Compound & Symmetry & Theory & Result \\
\hline
Tl2VF5 & C2/c & r²SCAN+U & cell volume V (Z = 4) 539.5 Å³ \\
CdI2-type magnesium iodide & - & CHGNet 0.3.0+D3(BJ) (machine-learned potential) & cell volume V (3 atoms) 99.48 Å³; volume per atom 33.16 Å³ \\
orthorhombic TiHfPb$_{2}$O$_{6}$ & #25 & DFT (PBEsol) & cell volume V 134.1 Å³; number of formula units Z 1 \\
triclinic BaAs$_{2}$Te$_{2}$Se$_{6}$ & #2 & r²SCAN+rVV10 & cell volume V (Z = 1) 333.7 Å³ \\
tetragonal Ag$_{3}$Ti & #129 & DFT (r2SCAN) & cell volume V (8 atoms) 137.7 Å³ \\
cubic W$_{3}$Sb & #223 & r²SCAN+rVV10 & cell volume V (Z = 2) 132.6 Å³; volume per atom 16.57 Å³ \\
Cr5B3 & I4/mcm & AM05 & cell volume V (32 atoms) 284.8 Å³ \\
orthorhombic beryllium iodide & #72 & HSE06+D3 & cell volume V 383.5 Å³; number of formula units Z 4; volume per atom 31.96 Å³ \\
tetragonal RuPb$_{14}$KO$_{16}$ & #99 & r²SCAN+rVV10 & cell volume V 633.0 Å³; number of formula units Z 1 \\
hexagonal Mg$_{3}$PN$_{3}$ & #194 & r²SCAN-L & cell volume V (Z = 2) 180.7 Å³ \\
U2SbAsSe2 & P21/m & DFT (PBEsol) & cell volume V (12 atoms) 266.3 Å³ \\
hexagonal AgCuNb & #194 & hybrid DFT (HSE06) & cell volume V (6 atoms) 92.13 Å³ \\
hexagonal ReSSe & #186 & rev-vdW-DF2 & cell volume V 111.1 Å³; number of formula units Z 2; volume per atom 18.51 Å³ \\
cubic copper(II) hexafluorotitanate & #225 & MS1 & cell volume V (32 atoms) 468.0 Å³ \\
Hg3BN3 & P4/mmm & PET-OMat-S (machine-learned potential) & cell volume V (7 atoms) 105.8 Å³ \\
monoclinic C$_{4}$H$_{6}$ & #12 & rVV10 & cell volume V (20 atoms) 176.6 Å³ \\
Li & Im-3m & DFT (r2SCAN) & cell volume V (2 atoms) 42.29 Å³ \\
tetragonal Ga$_{3}$Ti & #139 & DFT (r2SCAN) & cell volume V 245.8 Å³; number of formula units Z 4; volume per atom 15.36 Å³ \\
tetragonal InAuCoTi & #129 & DFT (r2SCAN) & cell volume V (Z = 2) 128.5 Å³ \\
hexagonal titanium monoselenide & #187 & BEEF-vdW & cell volume V 34.77 Å³; number of formula units Z 1; volume per atom 17.38 Å³ \\
rhombohedral bismuth oxide & #167 & PET-OMat-S (machine-learned potential) & cell volume V (hexagonal axes, Z = 6) 503.9 Å³ \\
double perovskite cesium sodium yttrium fluoride & - & r²SCAN+rVV10 & cell volume V 716.8 Å³; number of atoms in the cell 40 \\
orthorhombic Ga$_{3}$Co$_{2}$LiO$_{8}$ & #53 & PBE+U & cell volume V (28 atoms) 272.7 Å³ \\
hexagonal Mn$_{2}$Zr & #194 & DFT (r2SCAN) & cell volume V (12 atoms) 199.4 Å³; volume per atom 16.62 Å³ \\